According to r²SCAN, La$_{2}$PtCu$_{3}$Ge$_{4}$ in No. 115 has a plasma energy ħω_p of 4.18 eV, a r.m.s. Fermi speed of 5.84 ×10⁵ m/s, a product of resistivity and mean free path of 17.7 ×10⁻¹⁶ Ω m², a lowest plasma frequency ω$_{p}$ of 3.50 eV, a maximum plasma frequency of 4.48 eV and an electrical resistivity times electron mean free path (ρ·λ) for transport along the best axis of 15.3 ×10⁻¹⁶ Ω m².
According to r²SCAN, Mg$_{3}$Sn$_{5}$ in No. 65 has a plasma energy ħω_p of 6.99 eV, a r.m.s. Fermi speed of 10.4 ×10⁵ m/s, a product of resistivity and mean free path of 11.3 ×10⁻¹⁶ Ω m², a lowest plasma frequency ω$_{p}$ of 6.30 eV, a maximum plasma frequency of 7.41 eV and an electrical resistivity times electron mean free path (ρ·λ) for transport along the best axis of 10.2 ×10⁻¹⁶ Ω m².
According to r²SCAN, Rb6Au3O in R-3 has a plasma energy ħω_p of 1.19 eV, a r.m.s. Fermi speed of 2.53 ×10⁵ m/s, a product of resistivity and mean free path of 90.3 ×10⁻¹⁶ Ω m², a lowest plasma frequency ω$_{p}$ of 1.12 eV, a maximum plasma frequency of 1.33 eV and an electrical resistivity times electron mean free path (ρ·λ) for transport along the best axis of 77.4 ×10⁻¹⁶ Ω m².
According to r²SCAN+rVV10, Cm$_{2}$TeI$_{2}$ in No. 166 has a plasma energy ħω_p of 1.53 eV, a r.m.s. Fermi speed of 2.91 ×10⁵ m/s, a product of resistivity and mean free path of 66.9 ×10⁻¹⁶ Ω m², a lowest plasma frequency ω$_{p}$ of 0.18 eV, a maximum plasma frequency of 1.87 eV and an electrical resistivity times electron mean free path (ρ·λ) for transport along the best axis of 44.9 ×10⁻¹⁶ Ω m².